Calculated properties

LDA predicts that tetragonal GaInAg₂Te₄ (space group I4̄) has a formation energy referenced to the I4̄2d phases of AgInTe₂ and AgGaTe₂ of 1.674 meV atom⁻¹.